Computed values

r2SCAN+rVV10 with HSE06 band edges gives a vertical GaS/SnS2 heterostructure of monolayers (remark: this method failed a lab check: barrier for holes) an Ev(SnS2) - Ev(GaS) of -0.567 eV.
r2SCAN+rVV10 with HSE06 band edges predicts that a vertical ZrS2/HfS3 heterostructure of monolayers (remark: this method failed a lab check: barrier for holes) has an Ev(HfS3) - Ev(ZrS2) of 0.402 eV.
r2SCAN+rVV10 with HSE06 band edges predicts that a vertical PtS2/ZrSeS heterostructure of monolayers (remark: this method failed a lab check: barrier for holes) has an Ev(ZrSeS) - Ev(PtS2) of 0.654 eV.
r2SCAN+rVV10 with HSE06 band edges predicts that a vertical ZrSe2/BiI3 heterostructure of monolayers (remark: this method failed a lab check: barrier for holes) has an Ev(BiI3) - Ev(ZrSe2) of -0.832 eV.
r2SCAN+rVV10 with HSE06 band edges predicts that a vertical MoSeS/HgI2 heterostructure of monolayers (remark: this method failed a lab check: barrier for holes) has an Ev(HgI2) - Ev(MoSeS) of -0.149 eV.
r2SCAN+rVV10 with HSE06 band edges gives ZrSeS on ZrSSe (remark: this method failed a lab check: barrier for holes) an Ev(ZrSSe) - Ev(ZrSeS) of -0.099 eV.
r2SCAN+rVV10 with HSE06 band edges predicts that a vertical ZrSe3/Cu2WS4 heterostructure of monolayers (remark: this method failed a lab check: barrier for holes) has an Ev(Cu2WS4) - Ev(ZrSe3) of -0.526 eV.
r2SCAN+rVV10 with HSE06 band edges gives a vertical MoSe2/MoSi2N4 heterostructure of monolayers (remark: this method failed a lab check: barrier for holes) an Ev(MoSi2N4) - Ev(MoSe2) of -0.396 eV.